DFT-r2SCAN run on orthorhombic Li₅ScPd₆ (Cmmm) finished: Sc 3d orbital occupancy per atom = 1.7, band center ε_3d − EF of occupied Sc states = -2.86 eV, Pd 4d orbital occupancy per atom = 9.5, band center ε_4d − EF of occupied Pd states = -2.80 eV
DFT-r2SCAN run on monoclinic V₃Se₂S₂ (C2/m) finished: EFG tensor eigenvalue Vzz for Se = -3.72 ×10²¹ V/m², η of the EFG at Se = 0.26, EFG tensor eigenvalue Vzz for S = -1.62 ×10²¹ V/m², η of the EFG at S = 0.85, S quadrupolar coupling magnitude = 2.73 MHz, S NQR frequency ν_NQR (highest line) = 1.52 MHz
DFT-r2SCAN run on Pt2Au3 (R-3m) finished: average QTAIM atomic volume of Pt = 16.2 Å^3, average QTAIM atomic volume of Au = 16.8 Å^3
DFT-HSE06 run on cubic HfOS (P2₁3) finished: theoretical direct band gap = 4.78 eV, theoretical band gap in the presence of spin-orbit coupling = 3.89 eV, theoretical minimum vertical band gap in the presence of SOC = 4.70 eV
r2SCAN+rVV10 run on orthorhombic HfSnTe₄ (Cmc2₁) finished: atomic volume = 32 Å³/atom
rev-vdW-DF2 run on Cd2Al2Se3Te2 (P-3m1), -1.5% biaxial strain in the (0001) plane finished: theoretical minimum direct energy gap = 0.911 eV
DFT-r2SCAN run on cubic Sr₃Ni₄Cu₄ (I4̄3m) finished: atomic volume = 18 Å³/atom
DFT-r2SCAN run on tetragonal BaMg₂PdGa (P4/mmm) finished: average imaginary part of the interband relative permittivity (800–2500 nm) = 17
DFT-r2SCAN run on orthorhombic V₂RhIr (Amm2) finished: magnetic moment = 0.0 μB/atom
DFT-r2SCAN run on Hf3Fe8Ge (R3m) finished: theoretical band gap in the presence of spin-orbit coupling = 0.00 eV
DFT-HSE06 run on K4AsH (C2/c) finished: theoretical direct band gap = 1.20 eV, theoretical band gap in the presence of spin-orbit coupling = 1.10 eV
HSE06 with spin–orbit coupling run on tetragonal Ga₂SbS₄ (P4/nnc), free holes finished: peak τ-scaled power factor σS²/τ at room temperature = 9.4 ×10¹⁰ W/(m K² s), peak τ-scaled power factor σS²/τ at 600 K = 14 ×10¹⁰ W/(m K² s), peak τ-scaled power factor σS²/τ at 900 K = 16 ×10¹⁰ W/(m K² s)
r2SCAN+rVV10 shifted to the HSE06 gap run on monoclinic SbSe₂ (Cm) finished: theoretical absorption onset relative to the band gap = 0.41 eV, direct absorption onset at α = 10 μm⁻¹ = 1.63 eV, coefficient of direct absorption for 589 nm light = 31 per μm, limiting efficiency of a 0.5-micrometre-thick solar cell based on the direct absorption spectrum = 22.7 %
DFT-HSE06 run on orthorhombic V₂GeSn (Pmm2) finished: theoretical energy band gap = 0.0 eV
DFT-r2SCAN run on La2Cu3Zn2 (C2/m) finished: optical reflectivity R at 450 nm = 54 %, optical reflectivity R at 550 nm = 60 %, optical reflectivity R at 633 nm = 63 %, optical reflectivity R at 650 nm = 63 %
DFT-HSE06 run on baddeleyite-type HfO₂, lithium in an interstitial position complexed with a sulfur dopant on an oxygen site (remark: S_O–Li_i(+7) may not be converged; S_O–Li_i(+5) may not be converged; the host may rearrange around S_O–Li_i(+7); a level of S_O–Li_i may be missing) finished: transition level (+5/+7) above Ev = 0.68 eV, transition level (+5/+7) below Ec = 5.00 eV
DFT-r2SCAN run on orthorhombic ScFe₆Zn₆ (Immm) finished: Sc atomic magnetic moment μ(Sc) = -0.51 Bohr magnetons
TM run on orthorhombic Ir₄CuNi₃ (Pmm2) (remark: doubtful: it includes the strain energy of another functional's geometry) finished: configurational energy (Fmm2 ordering taken as zero) = -0.469 meV per atom
r2SCAN+U run on monoclinic Ca₃MnO₄ (C2/m), at 300 K finished: a-axis lattice thermal conductivity = 5.0 W/mK, lattice contribution to the b-axis thermal conductivity = 6.5 W/mK, κ_lat (c axis) = 4.7 W/mK
DFT-HSE06 run on AgCu (Pm-3m) finished: DOS within ~0.2 eV of EF = 0.256 states/eV per atom, mean Fermi speed = 12.10 10⁵ m/s
r2SCAN with spin–orbit coupling run on Cd2SnSiP4 (I-4) finished: Seebeck coefficient at zero doping and T = 900 K = -390 μV/K
DFT-r2SCAN run on monoclinic SrVF₇ (P2₁/m) finished: hole Fröhlich coupling constant = 11.3, mean energy of the longitudinal polar phonons = 40 meV
r2SCAN+rVV10 with HSE06 band edges run on Immm LiC(011) on Fm-3m LiCl(100) finished: ΔEv (LiC relative to LiCl) = 1.25 eV, ΔEc (LiC relative to LiCl) = -2.00 eV
r2SCAN+rVV10 and r2SCAN run on orthorhombic Cs₂O₂ (Immm) finished: Froehlich coupling parameter of the electron polaron = 2.86, polaron binding energy E_pol (electron) = 99 meV, electron polaron effective mass = 1.0 mₑ, hole Fröhlich coupling constant = 4.85, stabilisation energy of the hole polaron = 173 meV, polaron effective mass mp* (holes) = 6.4 mₑ
DFT-r2SCAN run on HfCo4Ni (F-43m) finished: magnetic moment = 1.1 μB/atom
DFT-r2SCAN run on monoclinic ScRhAu₄ (C2/m) finished: Sc 3d orbital occupancy per atom = 1.8, band center ε_3d − EF of occupied Sc states = -3.09 eV, Rh 4d orbital occupancy per atom = 8.6, band center ε_4d − EF of occupied Rh states = -1.81 eV, Au 5d orbital occupancy per atom = 9.7, band center ε_5d − EF of occupied Au states = -4.79 eV
r2SCAN with HSE06 band edges run on hexagonal Zr₂N₂Se (P6₃/mmc), missing nitrogen atom, in the growth that favours it most (remark: further charges may be stable) finished: defect formation energy E^f for a mid-gap Fermi level = -0.04 eV
r2SCAN with HSE06 band edges run on GaAl3O6 (R-3), Ga on Al's site, site 6c at 0 0 0.43, in the growth that favours it most finished: formation energy at the VBM for charge state 0 = 0.14 eV, formation energy at the VBM for charge state -2 = 14.84 eV
DFT-r2SCAN run on rhombohedral Bi₂ScInO₆ (R3) (remark: without LO-TO splitting) finished: highest optical phonon frequency at Γ = 645 cm^-1
r2SCAN+U run on monoclinic SrFeP₂O₇(011) slab (P2₁/c), top layer Sr, then a half-occupied layer of O, Fe and O finished: surface relaxation Δz of the outer Sr atoms (relative to the slab center, outward positive) = -0.45 angstrom
HSE06 with spin–orbit coupling run on hexagonal LiBeSb (P6₃mc) finished: a-axis electrical conductivity per relaxation time σ/τ of the undoped material at 600 K = 0.00015 ×10¹⁸ per Ω m s, a-axis electrical conductivity per relaxation time σ/τ of the undoped material at 900 K = 0.011 ×10¹⁸ per Ω m s, ratio of c-axis electrical conductivity to relaxation time at 600 K without doping = 0.00013 ×10¹⁸ per Ω m s, ratio of c-axis electrical conductivity to relaxation time at 900 K without doping = 0.0088 ×10¹⁸ per Ω m s
DFT-r2SCAN run on MgAl₂O₄ spinel, -1.2% uniaxial strain along [111] finished: lowest q = 0 optical phonon frequency ν_opt (minus sign if imaginary) = 263.8 cm^-1, average ε∞ = 2.899, long-wavelength refractive index n∞ averaged over polarisation directions = 1.702, refractive index difference ne − no = -0.006 [experiment: unstrained MgAl2O4 (Fd-3m): electronic permittivity = 2.96 (square of refractive index); unstrained MgAl2O4 (spinel, Fd-3m): refractive index = 1.719 (at 589 nm, natural mineral)]